Calculated properties

When MgCdZn2S4 (space group Pc) is calculated with at 0 K, r2SCAN, the largest clamped electro-optic coefficient is 1.63 pm/V, the maximum ratio of clamped n³r to the dielectric constant in the field direction is 2.15 pm/V and the n³r^S in the optimum orientation is 18.0 pm/V.